C26H28O4 (P-1) by r²SCAN+rVV10 → energy above the hull (EAH) 219 meV atom⁻¹, E_coh 4.89 eV per atom, crystallographic density Dx 1.31 g/cc
InIBr2 (C2/m) by r²SCAN+rVV10 → energy above the hull (EAH) 1 meV atom⁻¹, E_coh 2.64 eV per atom, crystallographic density Dx 4.92 g/cc, ΔEf with SOC -0.870 eV per atom
La3UO7 (Cmcm) by r²SCAN+U → energy above the hull (EAH) 0.0 meV atom⁻¹, crystallographic density Dx 7.12 g/cc
ordered Cs0.5Li0.5OsO4 (C2/m) by r2SCAN → energy above the hull (EAH) 26 meV atom⁻¹, E_coh 4.80 eV per atom, crystallographic density Dx 5.00 g/cc, ΔEf with SOC -1.363 eV per atom
AlRhSe3 (Pnma) by r2SCAN → energy above the hull (EAH) 2 meV atom⁻¹, E_coh 4.08 eV per atom, crystallographic density Dx 5.16 g/cc
anti-K2NiF4-type Ca4Bi2O by r²SCAN+rVV10 → energy above the hull (EAH) 0.0 meV atom⁻¹, E_coh 4.16 eV per atom, crystallographic density Dx 5.40 g/cc, ΔEf with SOC -1.735 eV per atom
FeZrF6 (P-1) by r²SCAN+U → energy above the hull (EAH) 20 meV atom⁻¹, crystallographic density Dx 3.48 g/cc
CaAgScS3 (P21/m) by r2SCAN → energy above the hull (EAH) 80 meV atom⁻¹, E_coh 4.67 eV per atom, crystallographic density Dx 3.90 g/cc